| Formula | Space group | System | Method | Result |
|---|---|---|---|---|
| NbRuAs | Pnma | - | DFT-r2SCAN | Fermi-level DOS projected onto Nb 4d orbitals (per eV per Nb atom) 0.39; Fermi-level DOS projected onto Ru 4d orbitals (per eV per Ru atom) 0.27; Fermi-level DOS projected onto As 4s orbitals (per eV per As atom) 0.006; Fermi-level DOS projected onto As 4p orbitals (per eV per As atom) 0.032 |
| NiAl2S4 | P4122 | at a temperature of 600 K | DFT-r2SCAN | wavenumber below which vibrational modes carry 50% of the heat current 61 cm^-1; wavenumber below which vibrational modes carry 90% of the heat current 121 cm^-1 |
| CoIr3 | Pm-3m | - | DFT-r2SCAN | atomic volume 13.5 A^3/atom |
| Sr2YCu2MnO7 | Ima2 | - | r2SCAN+U and PBEsol+U | low-frequency dielectric constant 17.8 |
| Na(H3PO4)(HSO4) | P21 | - | r2SCAN+rVV10 | specific isochoric heat capacity c_v at T = 298 K 0.911 J/(g K) |
| SrCu2Ga3 | P6/mmm | - | DFT-r2SCAN | average Bader charge of Sr 1.32 e; average Bader charge of Cu -0.31 e; average Bader charge of Ga -0.24 e |
| manganese | Cmcm | - | DFT-r2SCAN | stiffness matrix element C44 39.1 GPa; stiffness matrix element C55 46.2 GPa; stiffness matrix element C66 51.1 GPa |
| cubic Laves phase LaRu2 | - | - | DFT-r2SCAN | magnetization M 0.10 μ_B/atom |
| Cu2CdSiTe2Se2 | Fmm2 | phosphorus on the silicon site (P_Si) | r2SCAN+rVV10 with HSE06 band edges | emission bandwidth at 300 K for hole capture by a center of charge 0 0.24 eV |
| Ba6Au2N | P21/c | - | DFT-r2SCAN | V_zz at the N nucleus 0.72 ×10²¹ V/m²; η_Q(N) 0.88; size of the N NMR quadrupolar coupling C_Q 0.355 MHz; highest N NQR frequency 0.344 MHz |
| GaAlBSb3 | Cm | - | M06-SX | computed minimum direct band gap 1.094 eV |
| Zr2ZnSb3 | P-4m2 | - | DFT-r2SCAN | computed band gap 0.00 eV |